{"compound": "MoTaSeTe3", "space_group": "P3m1", "method": "hybrid DFT (HSE06)", "net magnetization [μB/atom]": 0.1}
{"compound": "Ga₅In₃", "space_group": "P4/mmm", "method": "DFT (r2SCAN)", "calculated bandgap [eV]": 0.0}
{"compound": "AsPSr₃", "space_group": "Pmmn", "method": "SCAN+rVV10", "calculated bandgap [eV]": 1.3}
{"compound": "La2YGe2", "space_group": "P4/mbm", "method": "DFT (r2SCAN)", "net magnetization [μB/atom]": 0.2}